Calculated properties

1. Mg14ZnVO16 (P4/mmm, tetragonal): r²SCAN+U energy above the hull (EAH) 25 meV/atom, theoretical density 3.94 g/cm³
2. CdIn3AsTe4 (P1, triclinic): r²SCAN mean atomic volume 34.5 Å3/atom